RhCu5Zn2 intermetallic in No. 55
functional: r2SCAN
width of hyperbolic range: 0.00 eV
mean interband ε2 from 800 to 2500 nm: 51

strontium iridium oxide (SrIrO3) in No. 15
functional: r2SCAN
width of hyperbolic range: 0.00 eV
mean interband ε2 from 800 to 2500 nm: 4.7

AgZn4Ga intermetallic in No. 12
functional: r2SCAN
width of hyperbolic range: 0.00 eV
mean interband ε2 from 800 to 2500 nm: 48

Hf2Co3Zn intermetallic in No. 166
functional: r2SCAN
width of hyperbolic range: 0.00 eV
mean interband ε2 from 800 to 2500 nm: 42